Computed values

Q: What does r²SCAN give for VSi₂C₃ [Cmc2₁]?
A: The volume of the conventional unit cell (24 atoms) is 260.1 Å³.

Task: estimate the r²SCAN result for Li₄Cu₂SbAs [P4̄m2].
Answer: volume of the conventional unit cell 114.8 Å³ and number of formula units Z 1

Task: estimate the PBEsol result for Mg₆RhCd₂ [P6̄2m].
Answer: volume of the conventional unit cell (Z = 1) 178.1 Å³

Q: What does r²SCAN give for Ba2Au4Zn3Ga [P-4m2]?
A: The volume of the conventional unit cell is 227.4 Å³, the number of atoms in the cell is 10 and the volume per atom is 22.74 Å³.

Q: What does PET-OMAD-S (machine-learned potential) give for Na₂InAlSe₂S₂ [C2]?
A: The volume of the conventional unit cell is 413.3 Å³, the number of atoms in the cell is 16 and the volume per atom is 25.83 Å³.

Q: What does r²SCAN give for Pt₄Zn₃Ga [I4/mmm]?
A: The volume of the conventional unit cell (Z = 2) is 228.3 Å³ and the volume per atom is 14.27 Å³.

Q: What does PBE give for Cs₃BiSbCl₉ [P3m1]?
A: The volume of the conventional unit cell (14 atoms) is 510.9 Å³ and the volume per atom is 36.49 Å³.

Q: What does WC give for B20 cobalt monosilicide?
A: The volume of the conventional unit cell (8 atoms) is 85.44 Å³ and the volume per atom is 10.68 Å³.

Task: estimate the r²SCAN result for yttrium monoaluminate [Imma].
Answer: volume of the conventional unit cell 202.3 Å³ and number of atoms in the cell 20

Q: What does TPSS give for CaNbO₃ [R3̄c]?
A: The volume of the conventional unit cell (hexagonal axes) is 376.1 Å³ and the number of formula units Z is 6.

Task: estimate the PBEsol result for SrMg₂PtGa [I4mm].
Answer: volume of the conventional unit cell 225.4 Å³ and number of atoms in the cell 10

Task: estimate the r²SCAN result for half-Heusler TiPtGe [F-43m].
Answer: volume of the conventional unit cell (12 atoms) 210.4 Å³

Task: estimate the HSE06 result for NaBiHf₂O₆ [Imm2].
Answer: volume of the conventional unit cell 264.4 Å³ and number of formula units Z 2

Q: What does PET-MAD-S 1.6 (machine-learned potential) give for LaBiAl₂O₆ [I4̄2m]?
A: The volume of the conventional unit cell (20 atoms) is 214.8 Å³ and the volume per atom is 10.74 Å³.

Q: What does r2SCAN+rVV10 give for Fr₂VSe₃ [Cmcm]?
A: The volume of the conventional unit cell (Z = 4) is 836.4 Å³.

Task: estimate the r²SCAN result for CsZn4AsP2 [P4/mmm].
Answer: volume of the conventional unit cell (8 atoms) 176.0 Å³